formula  symmetry  method  largest electro-optic tensor element rij [pm/V]  max. electro-optic FOM (n³r) [pm/V]  maximum electro-optic figure of merit n³r/ε (ε along the field) [pm/V]
tetragonal O₁₁Pb₉Ti  P4  r2SCAN and r2SCAN+rVV10  0.63  9.07  0.80